| crystal | space group | case | method | remark | result | experiment |
|---|---|---|---|---|---|---|
| orthorhombic AlAs2HfZr5 | Amm2, No. 38 | - | LDA | doubtful: it includes the strain energy of another functional's geometry | mixing energy relative to Zr6AlAs2 and Hf6AlAs2 in the P-62m structure 13.99 meV per atom | - |
| monoclinic BiO5PbV (110) surface | C2/m, No. 12 | top layer Bi, then O | r2SCAN | - | vertical relaxation of surface bismuth (negative towards the centre of the slab) -0.53 Å | - |
| cubic Mg6Pd16Si7 | Fm-3m, No. 225 | - | r2SCAN | - | N(EF) 0.43 per eV per atom | - |
| MnFeCo2 | P4/mmm | - | r2SCAN | - | mean imaginary dielectric constant ε₂ due to interband transitions at wavelengths of 800 to 2500 nm 29 | - |
| rhombohedral Al3ZnZr2 | R-3m, No. 166 | - | r2SCAN | - | compression modulus 121 GPa | - |
| orthorhombic Bi2O6W | Aea2, No. 41 | missing O atom (v_O), Wyckoff 8b, (x, y, z) = (0.23, 0.25, 0.71) | HSE06 | further charges may be stable; By its imaginary polar vibration the perfect crystal would distort at 0 K, and these numbers are for the undistorted form | (2+/0) level relative to the valence band maximum 2.71 eV; (2+/0) level's depth below the conduction band minimum 0.59 eV | - |
| triclinic NiO16Pt12 | P-1, No. 2 | - | r2SCAN+U | - | formation energy per atom -0.68 eV per atom | - |
| Mn4Ta2O9 | P-3c1 | - | r2SCAN+U | - | E_above_hull 0.0 meV per atom; D_calc 6.84 g/cm³; formation enthalpy with spin-orbit coupling -2.618 eV per atom | density = 6.81 g/cm³ (hexagonal, Mn4Nb2O9 type, X-ray density) |
| YCu2In | P63/mmc | - | r2SCAN | - | elastic stiffness C11 161 GPa; elastic stiffness C12 66.9 GPa; elastic stiffness C13 59.3 GPa; elastic stiffness C33 137 GPa; elastic stiffness C44 36.4 GPa | - |
| orthorhombic NbRh2Sb2Y | Pmn21, No. 31 | - | HSE06 + spin-orbit coupling | - | ratio of a-axis electrical conductivity to relaxation time at 600 K without doping 0.00022 ×10¹⁸ per Ω m s; ratio of a-axis electrical conductivity to relaxation time at 900 K without doping 0.013 ×10¹⁸ per Ω m s; intrinsic electrical conductivity in the b direction divided by the relaxation time at 600 K 4.1e-05 ×10¹⁸ per Ω m s; intrinsic electrical conductivity in the b direction divided by the relaxation time at 900 K 0.0028 ×10¹⁸ per Ω m s; relaxation-time-normalized electrical conductivity of the undoped crystal parallel to the c axis at 600 K 0.00019 ×10¹⁸ per Ω m s; relaxation-time-normalized electrical conductivity of the undoped crystal parallel to the c axis at 900 K 0.012 ×10¹⁸ per Ω m s | - |
| tetragonal AgFSSr | P4/nmm, No. 129 | - | r2SCAN | - | Ag 4d orbital occupancy per atom 9.8; band center ε_4d − E_VBM of occupied Ag states -3.45 eV; S 3p orbital occupancy per atom 5.2; band center ε_3p − E_VBM of occupied S states -2.18 eV; F 2p orbital occupancy per atom 5.8; band center ε_2p − E_VBM of occupied F states -4.93 eV | - |
| BaCoSiO6 | P312 | - | r2SCAN | not the ground state | minimum optical phonon frequency ω_min at the Γ point (imaginary modes negative) 94.85 cm^-1 | - |